| Crystal | Space group | Theory | Result |
|---|---|---|---|
| ZrCuAl | Imma | HSE06 | unit cell volume (Z = 4) 196.9 Å³ |
| pyrite-type MnTe2 | - | BLYP | unit cell volume 354.5 Å³; number of formula units Z 4 |
| AlAs2In4P3 | R3m, #160 | GFN1-xTB (tight binding) | unit cell volume (hexagonal axes) 772.5 Å³; number of formula units Z 3 |
| FH2MgRb | P4/mmm, #123 | r2SCAN | unit cell volume (Z = 1) 68.13 Å³ |
| MgAgZn2Se4 | Ama2 | r2SCAN | unit cell volume (Z = 4) 781.7 Å³ |
| AlAs4B4Ga3N4 | P-6m2, #187 | PBE+D3(BJ) | unit cell volume 248.9 Å³; number of atoms in the cell 16; volume per atom 15.56 Å³ |
| SSeW | Cm, #8 | rVV10 | unit cell volume (12 atoms) 240.0 Å³ |
| Ag4IrCu3 | C2/m | PBEsol | unit cell volume (Z = 2) 231.0 Å³; volume per atom 14.44 Å³ |
| Lu2NS | R3m, #160 | r2SCAN+SOC | unit cell volume (hexagonal axes, 12 atoms) 195.6 Å³ |
| Pt2Au | I4/mmm | EAM (force field) | unit cell volume 98.14 Å³; number of formula units Z 2 |
| HfO4Pb | P-421m, #113 | r2SCAN+SOC | unit cell volume 159.4 Å³; number of atoms in the cell 12 |
| Co5Fe9Ni2 | P4/mmm, #123 | PET-OMat-S (machine-learned potential) | unit cell volume 184.2 Å³; number of atoms in the cell 16 |
| Co2NiRu | R3m, #160 | PBEsol | unit cell volume (hexagonal axes) 135.5 Å³; number of atoms in the cell 12 |
| NbScTi6 | P-6m2, #187 | MACE-MPA-0 (machine-learned potential) | unit cell volume 142.9 Å³; number of atoms in the cell 8; volume per atom 17.86 Å³ |
| O4SnZn2 | Pbam, #55 | rigid-ion Morse (force field) | unit cell volume (14 atoms) 158.9 Å³ |
| HfO10Sc3YZr | Cm, #8 | PBE | unit cell volume (32 atoms) 455.8 Å³; volume per atom 14.25 Å³ |
| IrNiSi2 | Pmn21 | PET-OMAD-S (machine-learned potential) | unit cell volume 105.0 Å³; number of formula units Z 2; volume per atom 13.13 Å³ |
| O9ScV3 | C2/c, #15 | r2SCAN+U | unit cell volume 855.9 Å³; number of atoms in the cell 52; volume per atom 16.46 Å³ |
| AsInS | Pnma, #62 | vdW-DF3-opt2 | unit cell volume 295.3 Å³; number of formula units Z 4 |
| LiOsO3 | R-3c | SevenNet-l3i5 (machine-learned potential) | unit cell volume (hexagonal axes) 303.8 Å³; number of formula units Z 6; volume per atom 10.13 Å³ |
| AgAuBaO4Sr | P-1, #2 | SevenNet-l3i5 (machine-learned potential) | unit cell volume 140.5 Å³; number of formula units Z 1 |
| MgN2Zr | R-3m, #166 | LDA | unit cell volume (hexagonal axes) 131.6 Å³; number of formula units Z 3 |
| BiF4K | Cmmm, #65 | RPBE | unit cell volume (Z = 2) 255.5 Å³ |
| stannite CdCu2GeSe4 | I-42m, #121 | LDA | unit cell volume (16 atoms) 350.3 Å³ |